DFT results

1. Ga4Pd4Ba (I4/m, #87): r²SCAN lightness in the CIE L*a*b* color space 80, CIELAB a* 2, yellowness (b*) 8, colour coordinate C* (CIELAB) 9
2. ZrRu3B (Pm-3m): r²SCAN lightness in the CIE L*a*b* color space 73, CIELAB a* 3, yellowness (b*) -11, colour coordinate C* (CIELAB) 11
3. BiGeTe3 (P2_1/m, #11): r2SCAN+rVV10 lightness in the CIE L*a*b* color space 81, CIELAB a* -3, yellowness (b*) -4, colour coordinate C* (CIELAB) 5
4. AuPd2O4 (I4_1/a, #88): r²SCAN lightness in the CIE L*a*b* color space 67, CIELAB a* -1, yellowness (b*) 0.00, colour coordinate C* (CIELAB) 1
5. Al9ZnSc2 (P4/mmm, #123): r²SCAN lightness in the CIE L*a*b* color space 87, CIELAB a* 0.00, yellowness (b*) 1, colour coordinate C* (CIELAB) 1
6. NiMn3V4 (Pmmm, #47): r²SCAN lightness in the CIE L*a*b* color space 75, CIELAB a* 2, yellowness (b*) -1, colour coordinate C* (CIELAB) 2
7. In2Pt8Pd (Immm, #71): r²SCAN lightness in the CIE L*a*b* color space 85, CIELAB a* 0.00, yellowness (b*) 4, colour coordinate C* (CIELAB) 4
8. NiLaAs (P6_3/mmc, #194): r²SCAN lightness in the CIE L*a*b* color space 73, CIELAB a* -1, yellowness (b*) 6, colour coordinate C* (CIELAB) 6
9. AgCu3 (P2_1/m, #11): r²SCAN lightness in the CIE L*a*b* color space 86, CIELAB a* 1, yellowness (b*) 8, colour coordinate C* (CIELAB) 8
10. Zn2Ni6B (Fm-3m, #225): r²SCAN lightness in the CIE L*a*b* color space 82, CIELAB a* 0.00, yellowness (b*) 11, colour coordinate C* (CIELAB) 11
11. TiCoRhCu (Pmmm): r²SCAN lightness in the CIE L*a*b* color space 85, CIELAB a* -1, yellowness (b*) -1, colour coordinate C* (CIELAB) 1
12. Mg3Sr2Ba (P4/mmm, #123): r²SCAN lightness in the CIE L*a*b* color space 80, CIELAB a* -4, yellowness (b*) -1, colour coordinate C* (CIELAB) 4